Calculated properties

formula, symmetry, theory, result
rhombohedral BaScB2O6, No. 148, r2SCAN, conventional cell volume (hexagonal axes) 392.6 Å³; number of formula units Z 3
cubic AlTaO4, No. 216, HSE06, conventional cell volume (24 atoms) 564.6 Å³; volume per atom 23.52 Å³
(HI)(I2), P-1, r²SCAN+rVV10, conventional cell volume (Z = 2) 277.6 Å³; volume per atom 34.70 Å³
orthorhombic CsRb2NpO5, No. 71, r2SCAN, conventional cell volume (Z = 2) 370.6 Å³
NaCuO2, C2/m, PBEsol, conventional cell volume 92.40 Å³; number of atoms in the cell 8
tetragonal LaMgZnGe2, No. 119, r2SCAN, conventional cell volume (Z = 2) 210.2 Å³
triclinic Al7P3Sb3As, No. 1, PET-OMat-S (machine-learned potential), conventional cell volume (14 atoms) 347.2 Å³
trigonal Ga2AlNAs2, No. 156, LDA, conventional cell volume 107.9 Å³; number of formula units Z 1
orthorhombic Ba3Si5, No. 63, r2SCAN, conventional cell volume (32 atoms) 897.6 Å³
trigonal Ga3PAsSb, No. 156, LDA, conventional cell volume (Z = 1) 139.0 Å³
rhombohedral InAl3NSb3, No. 160, HSE06, "conventional cell volume (hexagonal axes, 24 atoms) 612.0 Å³"
Ta2Nb2Ir5, Immm, PBEsol, conventional cell volume (Z = 2) 280.3 Å³; volume per atom 15.57 Å³